DFT results

Compound  Space group  Theory  Result
KOsF6  R-3m  GGA-PBEsol  unit cell volume (hexagonal axes, Z = 3) 376.1 Å³
Co2MoO4(TeO3)  R3  r2SCAN+U+rVV10  conventional cell volume (hexagonal axes) 480.8 Å³; number of atoms in the cell 33
Ba7GaBi2O2  I4/mmm  GGA-PBEsol  volume of the conventional unit cell (24 atoms) 815.1 Å³
Rb3NaBaW3O12  Ia-3  r2SCAN meta-GGA  unit cell volume 3046 Å³; number of atoms in the cell 160
ordered AlAs0.2Sb0.8  I-4m2  r2SCAN meta-GGA  conventional cell volume (20 atoms) 561.3 Å³
LiTaO2  R3m  HSE06 hybrid DFT  unit cell volume (hexagonal axes) 114.7 Å³; number of formula units Z 3
SnPbO2  P4/nmm  DFT-LDA  unit cell volume 142.5 Å³; number of formula units Z 2
tetragonal CsAuI3 perovskite  -  revPBE  volume of the conventional unit cell (20 atoms) 1035 Å³
Sc4Ru2PdGa  R-3m  PET-OMAD-S (machine-learned potential)  conventional cell volume (hexagonal axes) 401.5 Å³; number of atoms in the cell 24; volume per atom 16.73 Å³
Y2BiTe  R-3m  SevenNet-0 (machine-learned potential)  volume of the conventional unit cell (hexagonal axes, Z = 3) 366.2 Å³
KC2N2Br  C2/m  AM05  volume of the unit cell (12 atoms) 310.1 Å³
TaCuAgAl  F-43m  MACE-MPA-0 (machine-learned potential)  conventional cell volume 247.0 Å³; number of formula units Z 4